r2SCAN+rVV10 with HSE06 band edges gives the N_Se defect in ordered Cd0.75Zn0.25Se (P-43m) (in the growth that favours it most) (remark: further charges may be stable) a formation energy with Fermi level in mid gap of 2.68 eV.
r2SCAN+rVV10 with HSE06 band edges gives F on S's site in Ag3NbS4 (P-43m) (in the growth that favours it most) a formation energy with Fermi level in mid gap of 2.21 eV.
r2SCAN with HSE06 band edges predicts that the F_Se defect in Sr2Bi2O2Se3 (C2/m) (site 4i at 0.37 0 0.29, in the growth that favours it most) (remark: further charges may be stable) has a formation energy with Fermi level in mid gap of 1.27 eV.
r2SCAN+rVV10 with HSE06 band edges predicts that the Mg_Ba defect in intermetallic BaMg5Bi4 (P-3m1) (in the growth that favours it most) has a formation energy with Fermi level in mid gap of 0.26 eV.
r2SCAN with HSE06 band edges predicts that Tm on Ba's site in Ruddlesden-Popper Ba2ZrO4 (I4/mmm) (in the growth that favours it most) (remark: further charges may be stable) has a formation energy with Fermi level in mid gap of 0.16 eV.
r2SCAN with HSE06 band edges gives the Al_Zn defect in indium gallium zinc oxide (ZnInGaO4) (R3m) (in the growth that favours it most) (remark: further charges may be stable) a formation energy with Fermi level in mid gap of -1.29 eV.
r2SCAN with HSE06 band edges gives the Li_Ca defect in layered perovskite Ca3Ti2O7 (site 8b at 0.19 0.24 0.08, in the growth that favours it most) a formation energy with Fermi level in mid gap of 0.85 eV.
r2SCAN with HSE06 band edges gives F on S's site in AgNiSbS3 (P212121) (site 4a at 0.16 0.12 0.91, in the growth that favours it most) a formation energy with Fermi level in mid gap of 1.09 eV.
r2SCAN with HSE06 band edges predicts that the F_S defect in Cu2BeSiS4 (I-42m) (in the growth that favours it most) has a formation energy with Fermi level in mid gap of 1.75 eV.
r2SCAN+rVV10 with HSE06 band edges predicts that the C_As defect in ordered AlSb0.25As0.75 (P-43m) (in the growth that favours it most) has a formation energy with Fermi level in mid gap of 1.41 eV.
r2SCAN with HSE06 band edges gives N on O's site in Bi2MgO4 (C2/m) (site 4i at 0.17 0 0.81, in the growth that favours it most) a formation energy with Fermi level in mid gap of 3.22 eV.
r2SCAN+rVV10 with HSE06 band edges gives the V_Te defect in bismuth scandium telluride BiScTe3 (R3m) (site 3a at 0 0 0.82, in the growth that favours it most) (remark: further charges may be stable) a formation energy with Fermi level in mid gap of 2.76 eV.
r2SCAN with HSE06 band edges predicts that the Ta_Zn defect in zinc selenide (ZnSe) (in the growth that favours it most) (remark: further charges may be stable) has a formation energy with Fermi level in mid gap of 2.01 eV.
r2SCAN with HSE06 band edges predicts that the As_Si defect in 21R-silicon carbide (R3m) (site 3a at 0 0 0.62, in the growth that favours it most) has a formation energy with Fermi level in mid gap of 1.49 eV.
r2SCAN with HSE06 band edges predicts that C on O's site in Na2Te2O5 (C2/c) (site 8f at 0.15 0.5 0.25, in the growth that favours it most) (remark: further charges may be stable) has a formation energy with Fermi level in mid gap of 4.08 eV.
r2SCAN with HSE06 band edges gives the Co_Zn defect in trirutile zinc tantalate (in the growth that favours it most) (remark: further charges may be stable) a formation energy with Fermi level in mid gap of -0.08 eV.